BiCoIrO6 in P42nm, no. 102 was studied in r2SCAN+U, where its 50 K vibrational entropy equals 11.7 J/(mol K), its 100 K vibrational entropy equals 44.1 J/(mol K), its 200 K vibrational entropy equals 115.2 J/(mol K), its 298 K vibrational entropy equals 177.3 J/(mol K), its 600 K vibrational entropy equals 313.2 J/(mol K) and its 1000 K vibrational entropy equals 423.0 J/(mol K).
Within r2SCAN+rVV10, Sr2CaSe3 in P-3m1, no. 164 is found to have a 50 K vibrational entropy of 25.8 J/(mol K), a 100 K vibrational entropy of 84.6 J/(mol K), a 200 K vibrational entropy of 172.8 J/(mol K), a 298 K vibrational entropy of 229.2 J/(mol K), a 600 K vibrational entropy of 332.4 J/(mol K) and a 1000 K vibrational entropy of 408.0 J/(mol K).
titanium triselenide (TiSe3) in P21/m, no. 11 was studied in r2SCAN+rVV10, where its 50 K vibrational entropy equals 16.8 J/(mol K), its 100 K vibrational entropy equals 50.0 J/(mol K), its 200 K vibrational entropy equals 102.8 J/(mol K), its 298 K vibrational entropy equals 139.2 J/(mol K), its 600 K vibrational entropy equals 206.4 J/(mol K) and its 1000 K vibrational entropy equals 256.8 J/(mol K).
Within r2SCAN+U, Li2FeF5 in C2/c, no. 15 is found to have a 50 K vibrational entropy of 9.6 J/(mol K), a 100 K vibrational entropy of 39.2 J/(mol K), a 200 K vibrational entropy of 110.4 J/(mol K), a 298 K vibrational entropy of 170.4 J/(mol K), a 600 K vibrational entropy of 296.0 J/(mol K) and a 1000 K vibrational entropy of 394.4 J/(mol K).
Within r²SCAN, SrAu2F8 in I-4, no. 82 is found to have a 50 K vibrational entropy of 52 J/(mol K), a 100 K vibrational entropy of 123 J/(mol K), a 200 K vibrational entropy of 241 J/(mol K), a 298 K vibrational entropy of 328 J/(mol K), a 600 K vibrational entropy of 502 J/(mol K) and a 1000 K vibrational entropy of 637 J/(mol K).
Within r2SCAN+U, GaCrWO6 in P42nm, no. 102 is found to have a 50 K vibrational entropy of 6.3 J/(mol K), a 100 K vibrational entropy of 28.8 J/(mol K), a 200 K vibrational entropy of 89.1 J/(mol K), a 298 K vibrational entropy of 145.8 J/(mol K), a 600 K vibrational entropy of 276.3 J/(mol K) and a 1000 K vibrational entropy of 384.3 J/(mol K).
Within r2SCAN+U, HfV2O6 in C2/m, no. 12 is found to have a 50 K vibrational entropy of 11.7 J/(mol K), a 100 K vibrational entropy of 41.4 J/(mol K), a 200 K vibrational entropy of 108.0 J/(mol K), a 298 K vibrational entropy of 166.5 J/(mol K), a 600 K vibrational entropy of 297.9 J/(mol K) and a 1000 K vibrational entropy of 405.9 J/(mol K).
ZnSb2F12 in P-1 was studied in r2SCAN+rVV10, where its 50 K vibrational entropy equals 36 J/(mol K), its 100 K vibrational entropy equals 111 J/(mol K), its 200 K vibrational entropy equals 252 J/(mol K), its 298 K vibrational entropy equals 363 J/(mol K), its 600 K vibrational entropy equals 594 J/(mol K) and its 1000 K vibrational entropy equals 777 J/(mol K).
La2SeSF2 in P4mm, no. 99 was studied in r²SCAN, where its 50 K vibrational entropy equals 16.8 J/(mol K), its 100 K vibrational entropy equals 60.0 J/(mol K), its 200 K vibrational entropy equals 137.4 J/(mol K), its 298 K vibrational entropy equals 190.8 J/(mol K), its 600 K vibrational entropy equals 291.6 J/(mol K) and its 1000 K vibrational entropy equals 367.2 J/(mol K).
Ca2PtN2 in I4/mmm, no. 139 was studied in r²SCAN, where its 50 K vibrational entropy equals 10.5 J/(mol K), its 100 K vibrational entropy equals 36.0 J/(mol K), its 200 K vibrational entropy equals 86.5 J/(mol K), its 298 K vibrational entropy equals 125.0 J/(mol K), its 600 K vibrational entropy equals 204.0 J/(mol K) and its 1000 K vibrational entropy equals 265.5 J/(mol K).
Sn(NH2)2F2 in C2/m, no. 12 was studied in r2SCAN+rVV10, where its 50 K vibrational entropy equals 11.7 J/(mol K), its 100 K vibrational entropy equals 36.0 J/(mol K), its 200 K vibrational entropy equals 83.7 J/(mol K), its 298 K vibrational entropy equals 124.2 J/(mol K), its 600 K vibrational entropy equals 222.3 J/(mol K) and its 1000 K vibrational entropy equals 310.5 J/(mol K).
CaFe2O4-type BaHo2O4 was studied in r²SCAN, where its 50 K vibrational entropy equals 15.4 J/(mol K), its 100 K vibrational entropy equals 51.8 J/(mol K), its 200 K vibrational entropy equals 121.8 J/(mol K), its 298 K vibrational entropy equals 176.4 J/(mol K), its 600 K vibrational entropy equals 288.4 J/(mol K) and its 1000 K vibrational entropy equals 375.2 J/(mol K).
Sr2CaS3 in P-3m1 was studied in r2SCAN+rVV10, where its 50 K vibrational entropy equals 14.4 J/(mol K), its 100 K vibrational entropy equals 57.0 J/(mol K), its 200 K vibrational entropy equals 135.0 J/(mol K), its 298 K vibrational entropy equals 189.0 J/(mol K), its 600 K vibrational entropy equals 290.4 J/(mol K) and its 1000 K vibrational entropy equals 366.0 J/(mol K).
BaYMn2O5 in P4/nmm, no. 129 was studied in r2SCAN+U, where its 50 K vibrational entropy equals 14.4 J/(mol K), its 100 K vibrational entropy equals 54.9 J/(mol K), its 200 K vibrational entropy equals 140.4 J/(mol K), its 298 K vibrational entropy equals 209.7 J/(mol K), its 600 K vibrational entropy equals 351.9 J/(mol K) and its 1000 K vibrational entropy equals 462.6 J/(mol K).
HfGeSe in P4/nmm was studied in r²SCAN, where its 50 K vibrational entropy equals 8.1 J/(mol K), its 100 K vibrational entropy equals 32.1 J/(mol K), its 200 K vibrational entropy equals 73.2 J/(mol K), its 298 K vibrational entropy equals 100.8 J/(mol K), its 600 K vibrational entropy equals 151.8 J/(mol K) and its 1000 K vibrational entropy equals 189.6 J/(mol K).
Within r²SCAN, MgZrPd2Sb2 in I-42d, no. 122 is found to have a 50 K vibrational entropy of 19.8 J/(mol K), a 100 K vibrational entropy of 70.2 J/(mol K), a 200 K vibrational entropy of 153.0 J/(mol K), a 298 K vibrational entropy of 208.8 J/(mol K), a 600 K vibrational entropy of 310.2 J/(mol K) and a 1000 K vibrational entropy of 386.4 J/(mol K).
Within r²SCAN, GaAl(PO4)2 in C2, no. 5 is found to have a 50 K vibrational entropy of 20 J/(mol K), a 100 K vibrational entropy of 58 J/(mol K), a 200 K vibrational entropy of 132 J/(mol K), a 298 K vibrational entropy of 197 J/(mol K), a 600 K vibrational entropy of 352 J/(mol K) and a 1000 K vibrational entropy of 488 J/(mol K).
CdS in P63mc was studied in r2SCAN+rVV10, where its 50 K vibrational entropy equals 13.2 J/(mol K), its 100 K vibrational entropy equals 29.4 J/(mol K), its 200 K vibrational entropy equals 55.0 J/(mol K), its 298 K vibrational entropy equals 72.8 J/(mol K), its 600 K vibrational entropy equals 106.2 J/(mol K) and its 1000 K vibrational entropy equals 131.4 J/(mol K). Experimentally, CdS (greenockite, P63mc) has a standard entropy of 72.2 J/(mol K) (298.15 K).
YZnAsO in R-3m, no. 166 was studied in r²SCAN, where its 50 K vibrational entropy equals 10.4 J/(mol K), its 100 K vibrational entropy equals 36.4 J/(mol K), its 200 K vibrational entropy equals 83.2 J/(mol K), its 298 K vibrational entropy equals 117.2 J/(mol K), its 600 K vibrational entropy equals 183.2 J/(mol K) and its 1000 K vibrational entropy equals 233.2 J/(mol K).
CuCd2GaSe4 in I-42m, no. 121 was studied in r2SCAN+rVV10, where its 50 K vibrational entropy equals 53.6 J/(mol K), its 100 K vibrational entropy equals 129.6 J/(mol K), its 200 K vibrational entropy equals 243.2 J/(mol K), its 298 K vibrational entropy equals 317.6 J/(mol K), its 600 K vibrational entropy equals 453.6 J/(mol K) and its 1000 K vibrational entropy equals 555.2 J/(mol K).
Within r²SCAN, double perovskite strontium magnesium tungstate (Sr2MgWO6) in I4/m, no. 87 is found to have a 50 K vibrational entropy of 17 J/(mol K), a 100 K vibrational entropy of 61 J/(mol K), a 200 K vibrational entropy of 148 J/(mol K), a 298 K vibrational entropy of 220 J/(mol K), a 600 K vibrational entropy of 371 J/(mol K) and a 1000 K vibrational entropy of 493 J/(mol K).
ZnAl2Se4 in Fd-3m was studied in r²SCAN, where its 50 K vibrational entropy equals 18.9 J/(mol K), its 100 K vibrational entropy equals 67.9 J/(mol K), its 200 K vibrational entropy equals 156.1 J/(mol K), its 298 K vibrational entropy equals 218.4 J/(mol K), its 600 K vibrational entropy equals 335.3 J/(mol K) and its 1000 K vibrational entropy equals 423.5 J/(mol K).
Within r²SCAN, weberite-type Y3TaO7 in C2221, no. 20 is found to have a 50 K vibrational entropy of 15 J/(mol K), a 100 K vibrational entropy of 57 J/(mol K), a 200 K vibrational entropy of 151 J/(mol K), a 298 K vibrational entropy of 229 J/(mol K), a 600 K vibrational entropy of 396 J/(mol K) and a 1000 K vibrational entropy of 530 J/(mol K).
Within r²SCAN, shandite-type Co3Sn2S2 is found to have a 50 K vibrational entropy of 18.2 J/(mol K), a 100 K vibrational entropy of 64.4 J/(mol K), a 200 K vibrational entropy of 147.0 J/(mol K), a 298 K vibrational entropy of 206.5 J/(mol K), a 600 K vibrational entropy of 322.0 J/(mol K) and a 1000 K vibrational entropy of 409.5 J/(mol K).